Calculated properties

compound, symmetry, method, mean Bader basin volume V_Bader of V [Å^3], mean Bader basin volume V_Bader of Mo [Å^3], mean Bader basin volume V_Bader of C [Å^3], mean Bader basin volume V_Bader of As [Å^3]
V4Mo2C3As3, "C2/c, monoclinic", DFT (r2SCAN), 8.7, 12.5, 10.8, 18.6